DFT results

PtAg3 (Pm-3m, #221) / r2SCAN / plasma frequency ωp 7.18 eV / Fermi velocity vF (rms) 10.3 ×10⁵ m/s / λ × ρ0 10.6 ×10⁻¹⁶ Ω m²
AgTe2Se3 (Immm, #71) / r2SCAN+rVV10 / plasma frequency ωp 5.25 eV / Fermi velocity vF (rms) 7.95 ×10⁵ m/s / λ × ρ0 15.5 ×10⁻¹⁶ Ω m² / lowest plasma frequency ωp 4.38 eV / plasma frequency along the direction where it is highest 6.23 eV / resistivity × MFP along the best axis 12.5 ×10⁻¹⁶ Ω m²
La5Sn2Si2 (Cmce, #64) / r2SCAN / plasma frequency ωp 1.12 eV / Fermi velocity vF (rms) 2.08 ×10⁵ m/s / λ × ρ0 93.6 ×10⁻¹⁶ Ω m² / lowest plasma frequency ωp 0.73 eV / plasma frequency along the direction where it is highest 1.36 eV / resistivity × MFP along the best axis 70.3 ×10⁻¹⁶ Ω m²
ThRuH3 (Cmcm, #63) / r2SCAN / plasma frequency ωp 3.51 eV / Fermi velocity vF (rms) 6.25 ×10⁵ m/s / λ × ρ0 26.3 ×10⁻¹⁶ Ω m² / lowest plasma frequency ωp 0.74 eV / plasma frequency along the direction where it is highest 5.93 eV / resistivity × MFP along the best axis 9.30 ×10⁻¹⁶ Ω m²
La12InGe5 (Immm) / r2SCAN / plasma frequency ωp 1.16 eV / Fermi velocity vF (rms) 1.34 ×10⁵ m/s / λ × ρ0 53.8 ×10⁻¹⁶ Ω m² / lowest plasma frequency ωp 1.01 eV / plasma frequency along the direction where it is highest 1.39 eV / resistivity × MFP along the best axis 39.4 ×10⁻¹⁶ Ω m²
ScPd3Ga2 (P-3m1, #164) / r2SCAN / plasma frequency ωp 5.40 eV / Fermi velocity vF (rms) 6.63 ×10⁵ m/s / λ × ρ0 11.5 ×10⁻¹⁶ Ω m² / lowest plasma frequency ωp 4.53 eV / plasma frequency along the direction where it is highest 5.79 eV / resistivity × MFP along the best axis 10.0 ×10⁻¹⁶ Ω m²
Sc4PdAg2Ga (R-3m, #166) / r2SCAN / plasma frequency ωp 4.44 eV / Fermi velocity vF (rms) 4.47 ×10⁵ m/s / λ × ρ0 11.6 ×10⁻¹⁶ Ω m² / lowest plasma frequency ωp 4.10 eV / plasma frequency along the direction where it is highest 4.60 eV / resistivity × MFP along the best axis 10.9 ×10⁻¹⁶ Ω m²
Ag3ZrTe4 (P-43m) / r2SCAN+rVV10 / plasma frequency ωp 2.12 eV / Fermi velocity vF (rms) 2.30 ×10⁵ m/s / λ × ρ0 26.7 ×10⁻¹⁶ Ω m²
LaCu2Sn (P63/mmc, #194) / r2SCAN / plasma frequency ωp 3.89 eV / Fermi velocity vF (rms) 3.59 ×10⁵ m/s / λ × ρ0 14.0 ×10⁻¹⁶ Ω m² / lowest plasma frequency ωp 3.08 eV / plasma frequency along the direction where it is highest 4.23 eV / resistivity × MFP along the best axis 12.7 ×10⁻¹⁶ Ω m²
Ra2MnZn2As2O2 (I4/mmm, #139) / r2SCAN / plasma frequency ωp 1.70 eV / Fermi velocity vF (rms) 6.87 ×10⁵ m/s / λ × ρ0 119 ×10⁻¹⁶ Ω m² / lowest plasma frequency ωp 0.15 eV / plasma frequency along the direction where it is highest 2.08 eV / resistivity × MFP along the best axis 79.5 ×10⁻¹⁶ Ω m²
TaW7 (R-3m, #166) / r2SCAN / plasma frequency ωp 6.27 eV / Fermi velocity vF (rms) 8.54 ×10⁵ m/s / λ × ρ0 12.0 ×10⁻¹⁶ Ω m² / lowest plasma frequency ωp 6.25 eV / plasma frequency along the direction where it is highest 6.31 eV / resistivity × MFP along the best axis 11.8 ×10⁻¹⁶ Ω m²
BaGeSb (P-6m2, #187) / r2SCAN+rVV10 / plasma frequency ωp 4.48 eV / Fermi velocity vF (rms) 7.77 ×10⁵ m/s / λ × ρ0 19.8 ×10⁻¹⁶ Ω m² / lowest plasma frequency ωp 3.69 eV / plasma frequency along the direction where it is highest 4.83 eV / resistivity × MFP along the best axis 17.7 ×10⁻¹⁶ Ω m²
SrAu4Sn12 (Im-3, #204) / r2SCAN / plasma frequency ωp 2.97 eV / Fermi velocity vF (rms) 5.00 ×10⁵ m/s / λ × ρ0 30.9 ×10⁻¹⁶ Ω m²
La3Rh2In3 (C2/m, #12) / r2SCAN / plasma frequency ωp 2.84 eV / Fermi velocity vF (rms) 4.03 ×10⁵ m/s / λ × ρ0 26.1 ×10⁻¹⁶ Ω m² / lowest plasma frequency ωp 2.36 eV / plasma frequency along the direction where it is highest 3.33 eV / resistivity × MFP along the best axis 19.3 ×10⁻¹⁶ Ω m²
Y4GaC2Bi (P-6m2, #187) / r2SCAN / plasma frequency ωp 4.13 eV / Fermi velocity vF (rms) 8.71 ×10⁵ m/s / λ × ρ0 26.0 ×10⁻¹⁶ Ω m² / lowest plasma frequency ωp 0.29 eV / plasma frequency along the direction where it is highest 5.05 eV / resistivity × MFP along the best axis 17.4 ×10⁻¹⁶ Ω m²
Li8La7Ge10 (Cmmm, #65) / r2SCAN / plasma frequency ωp 1.72 eV / Fermi velocity vF (rms) 3.73 ×10⁵ m/s / λ × ρ0 66.3 ×10⁻¹⁶ Ω m² / lowest plasma frequency ωp 0.99 eV / plasma frequency along the direction where it is highest 2.26 eV / resistivity × MFP along the best axis 40.8 ×10⁻¹⁶ Ω m²
ordered CaIrIn1.5Al0.5 (Cm, #8) / r2SCAN / plasma frequency ωp 4.26 eV / Fermi velocity vF (rms) 5.68 ×10⁵ m/s / λ × ρ0 16.1 ×10⁻¹⁶ Ω m² / lowest plasma frequency ωp 2.80 eV / plasma frequency along the direction where it is highest 4.96 eV / resistivity × MFP along the best axis 11.5 ×10⁻¹⁶ Ω m²
A15 Nb3Pb / r2SCAN / plasma frequency ωp 3.28 eV / Fermi velocity vF (rms) 2.27 ×10⁵ m/s / λ × ρ0 11.7 ×10⁻¹⁶ Ω m² / current spin polarization -13 %
Zr3Fe2Zn3 (P-62m, #189) / r2SCAN / plasma frequency ωp 3.19 eV / Fermi velocity vF (rms) 3.11 ×10⁵ m/s / λ × ρ0 17.7 ×10⁻¹⁶ Ω m² / lowest plasma frequency ωp 1.83 eV / plasma frequency along the direction where it is highest 4.88 eV / resistivity × MFP along the best axis 8.09 ×10⁻¹⁶ Ω m²
SrPdBi3 (Pmn21, #31) / r2SCAN+rVV10 / plasma frequency ωp 3.65 eV / Fermi velocity vF (rms) 5.54 ×10⁵ m/s / λ × ρ0 23.2 ×10⁻¹⁶ Ω m² / lowest plasma frequency ωp 3.51 eV / plasma frequency along the direction where it is highest 3.84 eV / resistivity × MFP along the best axis 21.8 ×10⁻¹⁶ Ω m²
Zn2Ga5Al4 (P-1, #2) / r2SCAN / plasma frequency ωp 9.68 eV / Fermi velocity vF (rms) 12.9 ×10⁵ m/s / λ × ρ0 7.20 ×10⁻¹⁶ Ω m² / lowest plasma frequency ωp 9.34 eV / plasma frequency along the direction where it is highest 10.11 eV / resistivity × MFP along the best axis 6.90 ×10⁻¹⁶ Ω m²
Ca6RhAg5 (Cmmm, #65) / r2SCAN / plasma frequency ωp 5.02 eV / Fermi velocity vF (rms) 6.02 ×10⁵ m/s / λ × ρ0 13.2 ×10⁻¹⁶ Ω m² / lowest plasma frequency ωp 4.93 eV / plasma frequency along the direction where it is highest 5.13 eV / resistivity × MFP along the best axis 13.0 ×10⁻¹⁶ Ω m²
Sr2RhAg (P21/m, #11) / r2SCAN / plasma frequency ωp 2.04 eV / Fermi velocity vF (rms) 3.63 ×10⁵ m/s / λ × ρ0 49.0 ×10⁻¹⁶ Ω m² / lowest plasma frequency ωp 1.71 eV / plasma frequency along the direction where it is highest 2.36 eV / resistivity × MFP along the best axis 33.7 ×10⁻¹⁶ Ω m²
Cr2As (P-62m, #189) / r2SCAN / plasma frequency ωp 2.95 eV / Fermi velocity vF (rms) 3.66 ×10⁵ m/s / λ × ρ0 23.1 ×10⁻¹⁶ Ω m² / lowest plasma frequency ωp 1.58 eV / plasma frequency along the direction where it is highest 4.61 eV / resistivity × MFP along the best axis 10.7 ×10⁻¹⁶ Ω m²
ScPd5Si (P4/mmm, #123) / r2SCAN / plasma frequency ωp 3.82 eV / Fermi velocity vF (rms) 7.54 ×10⁵ m/s / λ × ρ0 26.2 ×10⁻¹⁶ Ω m² / lowest plasma frequency ωp 3.50 eV / plasma frequency along the direction where it is highest 3.98 eV / resistivity × MFP along the best axis 24.5 ×10⁻¹⁶ Ω m²
Ba2Pd3PtGa4 (P-4m2) / r2SCAN / plasma frequency ωp 4.36 eV / Fermi velocity vF (rms) 5.51 ×10⁵ m/s / λ × ρ0 15.1 ×10⁻¹⁶ Ω m² / lowest plasma frequency ωp 2.93 eV / plasma frequency along the direction where it is highest 4.93 eV / resistivity × MFP along the best axis 11.5 ×10⁻¹⁶ Ω m²
V4Fe5Al (P4/mmm, #123) / r2SCAN / plasma frequency ωp 3.14 eV / Fermi velocity vF (rms) 2.82 ×10⁵ m/s / λ × ρ0 16.2 ×10⁻¹⁶ Ω m² / lowest plasma frequency ωp 0.38 eV / plasma frequency along the direction where it is highest 3.84 eV / resistivity × MFP along the best axis 10.9 ×10⁻¹⁶ Ω m²
Sr2CuZn2 (C2/m, #12) / r2SCAN / plasma frequency ωp 3.26 eV / Fermi velocity vF (rms) 4.38 ×10⁵ m/s / λ × ρ0 22.6 ×10⁻¹⁶ Ω m² / lowest plasma frequency ωp 2.48 eV / plasma frequency along the direction where it is highest 3.79 eV / resistivity × MFP along the best axis 17.3 ×10⁻¹⁶ Ω m²
CrPd4 (I4/m, #87) / r2SCAN / plasma frequency ωp 4.01 eV / Fermi velocity vF (rms) 3.07 ×10⁵ m/s / λ × ρ0 10.9 ×10⁻¹⁶ Ω m² / lowest plasma frequency ωp 3.93 eV / plasma frequency along the direction where it is highest 4.18 eV / resistivity × MFP along the best axis 9.29 ×10⁻¹⁶ Ω m²
YPd3Si (P4mm, #99) / r2SCAN / plasma frequency ωp 5.06 eV / Fermi velocity vF (rms) 5.74 ×10⁵ m/s / λ × ρ0 12.3 ×10⁻¹⁶ Ω m² / lowest plasma frequency ωp 4.67 eV / plasma frequency along the direction where it is highest 5.76 eV / resistivity × MFP along the best axis 10.4 ×10⁻¹⁶ Ω m²
LaScZn10 (Pmmm, #47) / r2SCAN / plasma frequency ωp 4.03 eV / Fermi velocity vF (rms) 5.59 ×10⁵ m/s / λ × ρ0 18.1 ×10⁻¹⁶ Ω m² / lowest plasma frequency ωp 3.57 eV / plasma frequency along the direction where it is highest 4.75 eV / resistivity × MFP along the best axis 14.0 ×10⁻¹⁶ Ω m²
Sc4Ni3Zn (P4/mmm, #123) / r2SCAN / plasma frequency ωp 5.31 eV / Fermi velocity vF (rms) 5.05 ×10⁵ m/s / λ × ρ0 8.99 ×10⁻¹⁶ Ω m² / lowest plasma frequency ωp 5.19 eV / plasma frequency along the direction where it is highest 5.37 eV / resistivity × MFP along the best axis 8.81 ×10⁻¹⁶ Ω m²